monoclinic Bi2 Ni1 Pd1 Sr1 in P21/m, No. 11
functional: DFT (r2SCAN)
ΔH_f: -0.49 eV per atom

tetragonal Bi1 Eu2 K2 Sb1 in P4mm, No. 99
functional: r2SCAN+rVV10
ΔH_f: -0.84 eV per atom

monoclinic Ge2 Sb1 Sc1 Se5 in Cm, No. 8
functional: DFT (r2SCAN)
ΔH_f: -0.66 eV per atom

C49 hafnium disilicide in Cmcm, No. 63
functional: DFT (r2SCAN)
ΔH_f: -0.56 eV per atom